DFT results

We ran r2SCAN+rVV10 on a-Ta₂O₅-SiO₂ (molar ratio 78.6:21.4) (remark: a learned potential made the glass) and found that its Cahill-Watson-Pohl minimum thermal conductivity at room temperature is 0.74 W/(m K), its high-temperature limit of the Cahill-Pohl minimum thermal conductivity is 0.79 W/(m K), its speed of sound (longitudinal) is 3.92 km/s and its transverse sound velocity vt is 2.23 km/s.
We ran r2SCAN+rVV10 on a-S₇₆Si₂₄ (remark: a learned potential made the glass; its conductivities tend to be high) and found that its Cahill-Watson-Pohl minimum thermal conductivity at room temperature is 0.34 W/(m K), its high-temperature limit of the Cahill-Pohl minimum thermal conductivity is 0.35 W/(m K), its speed of sound (longitudinal) is 2.71 km/s and its transverse sound velocity vt is 1.49 km/s.
When a-S₅₄Ge₄₆ is calculated with r2SCAN+rVV10 (remark: a learned potential made the glass; its conductivities tend to be high), the Cahill-Watson-Pohl minimum thermal conductivity at room temperature is 0.46 W/(m K), the high-temperature limit of the Cahill-Pohl minimum thermal conductivity is 0.47 W/(m K), the speed of sound (longitudinal) is 3.35 km/s and the transverse sound velocity vt is 1.88 km/s.
When a-SnO₂-ZnO-HfO₂-GeO₂ (molar ratio 68:14:12:6) is calculated with r2SCAN+rVV10 (remark: a learned potential made the glass), the Cahill-Watson-Pohl minimum thermal conductivity at room temperature is 0.96 W/(m K), the high-temperature limit of the Cahill-Pohl minimum thermal conductivity is 1.1 W/(m K), the speed of sound (longitudinal) is 5.18 km/s and the transverse sound velocity vt is 2.65 km/s.
When a-S₇₁Ge₂₉ is calculated with r2SCAN+rVV10 (remark: a learned potential made the glass; its conductivities tend to be high), the Cahill-Watson-Pohl minimum thermal conductivity at room temperature is 0.30 W/(m K), the high-temperature limit of the Cahill-Pohl minimum thermal conductivity is 0.31 W/(m K), the speed of sound (longitudinal) is 2.48 km/s and the transverse sound velocity vt is 1.37 km/s.
We ran r2SCAN+rVV10 on a-HfO₂-La₂O₃ (molar ratio 95.8:4.2) (remark: a learned potential made the glass) and found that its Cahill-Watson-Pohl minimum thermal conductivity at room temperature is 0.91 W/(m K), its high-temperature limit of the Cahill-Pohl minimum thermal conductivity is 1.0 W/(m K), its speed of sound (longitudinal) is 4.76 km/s and its transverse sound velocity vt is 2.49 km/s.
We ran r2SCAN+rVV10 on amorphous Si55K23Mg22 oxide (remark: a learned potential made the glass) and found that its Cahill-Watson-Pohl minimum thermal conductivity at room temperature is 0.94 W/(m K), its high-temperature limit of the Cahill-Pohl minimum thermal conductivity is 1.1 W/(m K), its speed of sound (longitudinal) is 5.25 km/s and its transverse sound velocity vt is 3.08 km/s.
We ran r2SCAN+rVV10 on a-La₂O₃-ZrO₂ (molar ratio 52.7:47.3) (remark: a learned potential made the glass) and found that its Cahill-Watson-Pohl minimum thermal conductivity at room temperature is 0.76 W/(m K), its high-temperature limit of the Cahill-Pohl minimum thermal conductivity is 0.83 W/(m K), its speed of sound (longitudinal) is 4.71 km/s and its transverse sound velocity vt is 2.37 km/s.
When a-SiO₂-P₂O₅-K₂O (molar ratio 66.7:20:13.3) is calculated with r2SCAN+rVV10 (remark: a learned potential made the glass), the Cahill-Watson-Pohl minimum thermal conductivity at room temperature is 0.87 W/(m K), the high-temperature limit of the Cahill-Pohl minimum thermal conductivity is 0.95 W/(m K), the speed of sound (longitudinal) is 4.74 km/s and the transverse sound velocity vt is 2.80 km/s.
We ran r2SCAN+rVV10 on a-ZnO-SnO₂-Ga₂O₃ (molar ratio 65.6:31.8:2.6) (remark: a learned potential made the glass) and found that its Cahill-Watson-Pohl minimum thermal conductivity at room temperature is 0.98 W/(m K), its high-temperature limit of the Cahill-Pohl minimum thermal conductivity is 1.1 W/(m K), its speed of sound (longitudinal) is 5.30 km/s and its transverse sound velocity vt is 2.63 km/s.
We ran r2SCAN+rVV10 on a-La₂O₃-Ga₂O₃ (molar ratio 60:40) (remark: a learned potential made the glass) and found that its Cahill-Watson-Pohl minimum thermal conductivity at room temperature is 0.76 W/(m K), its high-temperature limit of the Cahill-Pohl minimum thermal conductivity is 0.83 W/(m K), its speed of sound (longitudinal) is 4.57 km/s and its transverse sound velocity vt is 2.30 km/s.
We ran r2SCAN+rVV10 on amorphous Ti50Ta30Zr20 oxide (remark: a learned potential made the glass) and found that its Cahill-Watson-Pohl minimum thermal conductivity at room temperature is 0.98 W/(m K), its high-temperature limit of the Cahill-Pohl minimum thermal conductivity is 1.1 W/(m K), its speed of sound (longitudinal) is 5.22 km/s and its transverse sound velocity vt is 2.69 km/s.
We ran r2SCAN+rVV10 on a-Si₀.₉₅Al₀.₀₅O₀.₂₁N₁.₁₈ (remark: a learned potential made the glass) and found that its Cahill-Watson-Pohl minimum thermal conductivity at room temperature is 1.5 W/(m K), its high-temperature limit of the Cahill-Pohl minimum thermal conductivity is 2.3 W/(m K), its speed of sound (longitudinal) is 9.64 km/s and its transverse sound velocity vt is 5.56 km/s.
When a-SnO₂-Ga₂O₃ (molar ratio 81.7:18.3) is calculated with r2SCAN+rVV10 (remark: a learned potential made the glass), the Cahill-Watson-Pohl minimum thermal conductivity at room temperature is 1.0 W/(m K), the high-temperature limit of the Cahill-Pohl minimum thermal conductivity is 1.2 W/(m K), the speed of sound (longitudinal) is 5.45 km/s and the transverse sound velocity vt is 2.82 km/s.
When a-Te₂₉As₂₈Se₂₂Ge₂₁ is calculated with r2SCAN+rVV10 (remark: a learned potential made the glass; its conductivities tend to be high), the Cahill-Watson-Pohl minimum thermal conductivity at room temperature is 0.27 W/(m K), the high-temperature limit of the Cahill-Pohl minimum thermal conductivity is 0.28 W/(m K), the speed of sound (longitudinal) is 2.33 km/s and the transverse sound velocity vt is 1.27 km/s.
When a-Se₄₀Ge₂₉Te₁₇In₁₄ is calculated with r2SCAN+rVV10 (remark: a learned potential made the glass; its conductivities tend to be high), the Cahill-Watson-Pohl minimum thermal conductivity at room temperature is 0.31 W/(m K), the high-temperature limit of the Cahill-Pohl minimum thermal conductivity is 0.32 W/(m K), the speed of sound (longitudinal) is 2.58 km/s and the transverse sound velocity vt is 1.43 km/s.
When a-ZrO₂-HfO₂-TiO₂-Ta₂O₅ (molar ratio 45.4:25.8:25.8:3.1) is calculated with r2SCAN+rVV10 (remark: a learned potential made the glass), the Cahill-Watson-Pohl minimum thermal conductivity at room temperature is 1.0 W/(m K), the high-temperature limit of the Cahill-Pohl minimum thermal conductivity is 1.2 W/(m K), the speed of sound (longitudinal) is 5.38 km/s and the transverse sound velocity vt is 2.84 km/s.
We ran r2SCAN+rVV10 on amorphous Sn53Zn47 oxide (remark: a learned potential made the glass) and found that its Cahill-Watson-Pohl minimum thermal conductivity at room temperature is 0.94 W/(m K), its high-temperature limit of the Cahill-Pohl minimum thermal conductivity is 1.1 W/(m K), its speed of sound (longitudinal) is 5.11 km/s and its transverse sound velocity vt is 2.58 km/s.
We ran r2SCAN+rVV10 on a-ZnO-SnO₂-Ga₂O₃ (molar ratio 53.2:40.4:6.4) (remark: a learned potential made the glass) and found that its Cahill-Watson-Pohl minimum thermal conductivity at room temperature is 0.99 W/(m K), its high-temperature limit of the Cahill-Pohl minimum thermal conductivity is 1.1 W/(m K), its speed of sound (longitudinal) is 5.30 km/s and its transverse sound velocity vt is 2.68 km/s.
When amorphous Al54Ba25Si16Sr5 oxide is calculated with r2SCAN+rVV10 (remark: a learned potential made the glass), the Cahill-Watson-Pohl minimum thermal conductivity at room temperature is 0.88 W/(m K), the high-temperature limit of the Cahill-Pohl minimum thermal conductivity is 0.98 W/(m K), the speed of sound (longitudinal) is 5.09 km/s and the transverse sound velocity vt is 2.74 km/s.
When a-Ta₂O₅-BaO (molar ratio 50.4:49.6) is calculated with r2SCAN+rVV10 (remark: a learned potential made the glass), the Cahill-Watson-Pohl minimum thermal conductivity at room temperature is 0.61 W/(m K), the high-temperature limit of the Cahill-Pohl minimum thermal conductivity is 0.64 W/(m K), the speed of sound (longitudinal) is 3.61 km/s and the transverse sound velocity vt is 1.85 km/s.
We ran r2SCAN+rVV10 on a-Ge₃₆Se₃₁Sb₁₈Si₁₅ (remark: a learned potential made the glass; its conductivities tend to be high) and found that its Cahill-Watson-Pohl minimum thermal conductivity at room temperature is 0.41 W/(m K), its high-temperature limit of the Cahill-Pohl minimum thermal conductivity is 0.42 W/(m K), its speed of sound (longitudinal) is 3.17 km/s and its transverse sound velocity vt is 1.83 km/s.
We ran r2SCAN+rVV10 on a-As₅₀Se₁₀Te₄₀ (remark: a learned potential made the glass; its conductivities tend to be high) and found that its Cahill-Watson-Pohl minimum thermal conductivity at room temperature is 0.27 W/(m K), its high-temperature limit of the Cahill-Pohl minimum thermal conductivity is 0.27 W/(m K), its speed of sound (longitudinal) is 2.31 km/s and its transverse sound velocity vt is 1.24 km/s.
We ran r2SCAN+rVV10 on a-Se₃₉S₂₈Si₁₈Te₁₅ (remark: a learned potential made the glass; its conductivities tend to be high) and found that its Cahill-Watson-Pohl minimum thermal conductivity at room temperature is 0.27 W/(m K), its high-temperature limit of the Cahill-Pohl minimum thermal conductivity is 0.27 W/(m K), its speed of sound (longitudinal) is 2.28 km/s and its transverse sound velocity vt is 1.20 km/s.
When a-ZrO₂-MgO (molar ratio 69:31) is calculated with r2SCAN+rVV10 (remark: a learned potential made the glass), the Cahill-Watson-Pohl minimum thermal conductivity at room temperature is 1.1 W/(m K), the high-temperature limit of the Cahill-Pohl minimum thermal conductivity is 1.4 W/(m K), the speed of sound (longitudinal) is 6.33 km/s and the transverse sound velocity vt is 3.29 km/s.
We ran r2SCAN+rVV10 on amorphous Sb33Ge31Se36 (remark: a learned potential made the glass; its conductivities tend to be high) and found that its Cahill-Watson-Pohl minimum thermal conductivity at room temperature is 0.34 W/(m K), its high-temperature limit of the Cahill-Pohl minimum thermal conductivity is 0.35 W/(m K), its speed of sound (longitudinal) is 2.76 km/s and its transverse sound velocity vt is 1.55 km/s.
We ran r2SCAN+rVV10 on a-ZrO₂-SiO₂-HfO₂ (molar ratio 51:35:14) (remark: a learned potential made the glass) and found that its Cahill-Watson-Pohl minimum thermal conductivity at room temperature is 1.0 W/(m K), its high-temperature limit of the Cahill-Pohl minimum thermal conductivity is 1.1 W/(m K), its speed of sound (longitudinal) is 5.35 km/s and its transverse sound velocity vt is 2.89 km/s.
We ran r2SCAN+rVV10 on a-C₆₁H₃₉ (ρ = 1.629 g/cm³) (remark: a learned potential made the glass) and found that its Cahill-Watson-Pohl minimum thermal conductivity at room temperature is 1.7 W/(m K), its high-temperature limit of the Cahill-Pohl minimum thermal conductivity is 2.3 W/(m K), its speed of sound (longitudinal) is 7.75 km/s and its transverse sound velocity vt is 4.30 km/s.
When a-C₂₃H₂₅Si₅₂ (ρ = 2.187 g/cm³) is calculated with r2SCAN+rVV10 (remark: a learned potential made the glass), the Cahill-Watson-Pohl minimum thermal conductivity at room temperature is 1.3 W/(m K), the high-temperature limit of the Cahill-Pohl minimum thermal conductivity is 1.7 W/(m K), the speed of sound (longitudinal) is 7.63 km/s and the transverse sound velocity vt is 4.61 km/s.
When a-SnO₂-In₂O₃ (25 mol% In₂O₃, balance SnO₂) is calculated with r2SCAN+rVV10 (remark: a learned potential made the glass), the Cahill-Watson-Pohl minimum thermal conductivity at room temperature is 0.92 W/(m K), the high-temperature limit of the Cahill-Pohl minimum thermal conductivity is 1.0 W/(m K), the speed of sound (longitudinal) is 5.06 km/s and the transverse sound velocity vt is 2.59 km/s.
We ran r2SCAN+rVV10 on a-HfO₂-ZrO₂-TiO₂ (molar ratio 55:26:19) (remark: a learned potential made the glass) and found that its Cahill-Watson-Pohl minimum thermal conductivity at room temperature is 0.98 W/(m K), its high-temperature limit of the Cahill-Pohl minimum thermal conductivity is 1.1 W/(m K), its speed of sound (longitudinal) is 5.12 km/s and its transverse sound velocity vt is 2.65 km/s.
When a-Nb₂O₅-Ta₂O₅-TiO₂ (molar ratio 30.8:23.1:46.2) is calculated with r2SCAN+rVV10 (remark: a learned potential made the glass), the Cahill-Watson-Pohl minimum thermal conductivity at room temperature is 0.87 W/(m K), the high-temperature limit of the Cahill-Pohl minimum thermal conductivity is 0.95 W/(m K), the speed of sound (longitudinal) is 4.64 km/s and the transverse sound velocity vt is 2.50 km/s.